Calculated properties

DFT (r2SCAN) predicts that LaInGe (lanthanum indium germanide) in #63 has a mean atomic volume of 28 Å³/atom. SevenNet-l3i5 (machine-learned potential) predicts that the Y-Ag-Al compound YAg4Al in #216 has a mean atomic volume of 20 Å³/atom. DFT (r2SCAN) gives Sr2(BO3)Br in #164 a mean atomic volume of 18 Å³/atom. hybrid DFT (HSE06) predicts that CuHg2GaTe2S2 in #5 has a mean atomic volume of 27 Å³/atom.